First-principles data

Q: What does GGA-PBEsol give for RuCoNi(010) surface (space group P2₁/m) (film thickness 5.1 Å)?
A: The mean distance to the closest neighbouring atom is 2.392 Å, the film thickness (nucleus to nucleus) is 3.591 Å and the closest atom–atom distance is 2.378 Å.

Q: What does GGA-PBEsol give for WN (space group P6₃/mmc) (with the lattice vectors of NbN)?
A: The mean distance to the closest neighbouring atom is 2.193 Å and the avg. NN distance at the W site (6 neighbors) is 2.193 Å.

Q: What does GGA-PBEsol give for Ti₂AlCu (space group P4mm) (with the lattice vectors of Ti₂RuCu)?
A: The mean distance to the closest neighbouring atom is 2.609 Å and the avg. NN distance at the Al site (14 neighbors) is 2.805 Å.

Task: estimate the GGA-PBEsol result for MgZnSe2 (space group R-3m) (+2% biaxial strain in the (0001) plane, other dimensions held).
Answer: mean distance to the closest neighbouring atom 2.700 Å, shortest Mg–neighbor distance in the first coordination shell 2.758 Å and maximum first-shell Mg–neighbour separation r_max 2.758 Å

Task: estimate the GGA-PBEsol result for GaAlP₂ (space group P3m1) (with the lattice vectors of GaAlAs₂).
Answer: mean distance to the closest neighbouring atom 2.452 Å and avg. NN distance at the P site (4 neighbors) 2.456 Å

Task: estimate the GGA-PBE result for AgCuAl₂(112̄0) surface (space group R3m) (film thickness 5.8 Å).
Answer: mean distance to the closest neighbouring atom 2.564 Å, film thickness (nucleus to nucleus) 4.325 Å and closest atom–atom distance 2.422 Å

Q: What does GGA-PBE give for In₂BAs₃ (space group P3m1) (with the lattice vectors of Ga₂BAs₃)?
A: The mean distance to the closest neighbouring atom is 2.266 Å and the avg. NN distance at the In site (4 neighbors) is 2.466 Å.

Task: estimate the GGA-PBEsol result for Ga₃P₂As (space group P3m1) (with the lattice vectors of In₃P₂As).
Answer: mean distance to the closest neighbouring atom 2.547 Å and avg. NN distance at the Ga site (4 neighbors) 2.576 Å